First-principles data

| Compound | Symmetry | Functional | Remark | Result |
|---|---|---|---|---|
| Mn2VI6 | No. 58 | HSE06 | - | total magnetic moment per formula unit 0.00 μB |
| MnCo5P | No. 123 | HSE06 | another spin order may be lower | total magnetic moment 12.14 μB per formula unit |
| MoFe7 | No. 187 | AM05 | another spin order may be lower | total spin moment per formula unit 0.78 μB |
| Fe3Pt2Ni | No. 12 | r²SCAN | - | total magnetic moment per formula unit 10.47 μB |
| Fe2RuPd2Ni3 | No. 25 | LAK | another spin order may be lower | net magnetic moment 11.06 μB per formula unit |
| Heusler Ru2MnGe | - | LDA | in its own antiferromagnetic order | total magnetization per formula unit 0.00 μ_B |
| Cs2ZrTe2S | No. 63 | PBE | - | total magnetization per formula unit 0.00 μ_B |
| Fe5Ni7 | No. 12 | r²SCAN | - | magnetic moment 19.29 μB/formula unit |
| Co6N | No. 162 | TM | another spin order may be lower | magnetic moment per formula unit 8.91 μB |
| CuZnF5 | C2/c | r²SCAN | - | total spin moment 0.00 μB per formula unit |
| MnCoZn2 | No. 123 | LDA | another spin order may be lower | total spin moment 4.10 μB/formula unit |
| Mg4ZnSe5 | No. 160 | r2SCAN+rVV10 | - | total magnetic moment per formula unit 0.00 μB |